ordered CdTe$_{0.75}$Se$_{0.25}$ (P$\bar{4}$3m, #215) by r2SCAN+rVV10, harmonic -> maximum phonon wavenumber at the r2SCAN level 182 cm-1, r2SCAN vibrational entropy at 298 K 93.2 J/(mol K), softest unstable phonon frequency calculated with the r2SCAN functional (negative, or 0 if there is none) 0 cm-1, r2SCAN rms vibrational amplitude of Te per Cartesian direction at 0 K 0.0428 angstrom, centroid of the Te-projected phonon DOS calculated with r2SCAN 109 cm-1, Te-sublattice mean force constant at the r2SCAN level 108 N/m
Th$_2$AsI$_2$ (R$\bar{3}$m, #166) by r2SCAN+rVV10, harmonic -> maximum phonon wavenumber at the r2SCAN level 226 cm-1, r2SCAN vibrational entropy at 298 K 226.0 J/(mol K), most negative phonon frequency with r2SCAN+rVV10 (imaginary shown as negative, 0 if no mode is imaginary) 0 cm-1
ZnAl$_2$Te$_4$ (I$\bar{4}$, #82) by r2SCAN+rVV10, harmonic -> maximum phonon wavenumber at the r2SCAN level 344 cm-1, r2SCAN vibrational entropy at 298 K 264.6 J/(mol K), softest unstable phonon frequency calculated with the r2SCAN functional (negative, or 0 if there is none) 0 cm-1, r2SCAN rms vibrational amplitude of Te per Cartesian direction at 0 K 0.0407 angstrom, centroid of the Te-projected phonon DOS calculated with r2SCAN 106 cm-1, Te-sublattice mean force constant at the r2SCAN level 114 N/m
Pt$_2$InTe$_3$ (P$\bar{3}$m1, #164) by r2SCAN+rVV10, harmonic -> maximum phonon wavenumber at the r2SCAN level 183 cm-1, r2SCAN vibrational entropy at 298 K 250.8 J/(mol K), softest unstable phonon frequency calculated with the r2SCAN functional (negative, or 0 if there is none) 0 cm-1, r2SCAN rms vibrational amplitude of Te per Cartesian direction at 0 K 0.0356 angstrom, centroid of the Te-projected phonon DOS calculated with r2SCAN 128 cm-1, Te-sublattice mean force constant at the r2SCAN level 136 N/m